DFT results

At the r²SCAN+rVV10 level, LaYBi (space group I4/mmm) shows a density of states at the Fermi level with spin-orbit coupling of 0.78 per eV per atom.
According to r²SCAN, Li2CoGeS4 (space group Pc) (at 300 K) has a κL,a of 11 W/mK, a lattice thermal conductivity along the b axis of 9.6 W/mK and a lattice thermal conductivity along [001] of 9.7 W/mK.
At the GGA-PBEsol level, the neutral point defect Vac_Te in a sheet of NbMo2Se4Te2 (27-atom cell, from the pure elements) shows an energy of formation of 1.96 eV.
At the r²SCAN+rVV10 level, Gd2GeAt2 (space group R-3m) shows a magnetic moment of 0.00 μ_B/atom.
At the HSE06 + SOC level, the interface of AlAs1−xPx (x = 0.5) with InxAl1−xP (x = 0.375), (001) orientation, at the in-plane lattice constant of AlAs0.4375P0.5625 shows a barrier height for electrons going from AlAs0.5P0.5 to In0.375Al0.625P of 0.093 eV, a barrier height for holes going from AlAs0.5P0.5 to In0.375Al0.625P of 0.000 eV, a computed band gap of AlAs0.5P0.5 of 2.050 eV and a computed band gap of In0.375Al0.625P of 2.143 eV.
At the HSE06 + SOC level, AgAlSnTe4 (space group I-4) shows a thermopower S (undoped, a direction, 600 K) of 98 uV/K, a thermopower S (undoped, a direction, 900 K) of 20 uV/K, an undoped c-axis Seebeck coefficient at 600 K of -329 uV/K and an undoped c-axis Seebeck coefficient at 900 K of -222 uV/K.
According to r²SCAN+U, VPO4 (vanadium(III) phosphate) (space group Pnma) has a ΔEf of -2.54 eV/atom.
At the r²SCAN level, Ca2MgAg3Zn4 (space group P-4m2) shows a N(EF) of 0.50 per eV per atom.